Task: estimate the HSE06 result for F on S's site in Zr2SeS3 (space group C2/m) (site 4i at 0.37 0 0.05).
Answer: (+1/0) CTL above the VBM 1.33 eV and (+1/0) CTL below the CBM 0.01 eV

Task: estimate the DD-RSH-CAM result for Te vacancy in Cu2MgSiTeSe3 (space group Cm) (remark: further charges may be stable).
Answer: (+2/+1) CTL above the VBM 0.52 eV, (+2/+1) CTL below the CBM 1.76 eV, (+1/0) CTL above the VBM 0.67 eV and (+1/0) CTL below the CBM 1.60 eV

Q: What does r²SCAN with HSE06 band edges give for Co on Cu's site in Cu2InAlS4 (space group I-4) (site 2a at 0 0 0) (remark: further charges may be stable)?
A: The (+1/0) CTL above the VBM is 1.26 eV and the (+1/0) CTL below the CBM is 0.80 eV.

Task: estimate the r²SCAN with HSE06 band edges result for a missing oxygen atom (VO) in rhombohedral BaBiO3 (remark: further charges may be stable).
Answer: (+2/0) CTL above the VBM 0.73 eV and (+2/0) CTL below the CBM 0.03 eV

Task: estimate the r²SCAN with HSE06 band edges result for barium replacing potassium (BaK) in KHfS2F (space group No. 11) (remark: further charges may be stable).
Answer: (+1/0) CTL above the VBM 2.67 eV and (+1/0) CTL below the CBM 0.08 eV

Task: estimate the DD-RSH-CAM result for carbon replacing oxygen (CO) in o'-P2O5 (Wyckoff position 8d at (0.13, 0.0, 0.29)).
Answer: (+2/+1) CTL above the VBM 1.98 eV, (+2/+1) CTL below the CBM 8.24 eV, (+1/0) CTL above the VBM 4.70 eV, (+1/0) CTL below the CBM 5.53 eV, (0/-1) CTL above the VBM 6.44 eV and (0/-1) CTL below the CBM 3.78 eV

Q: What does DD-RSH-CAM give for tin replacing gallium (SnGa) in ZnGa2SiAs4 (space group No. 121)?
A: The (+1/0) CTL above the VBM is 1.79 eV and the (+1/0) CTL below the CBM is 0.00 eV.

Q: What does r2SCAN give for the magnesium–silicon complex (MgIn–SiIn) in c-In2O3?
A: The (+1/0) CTL above the VBM is 0.27 eV.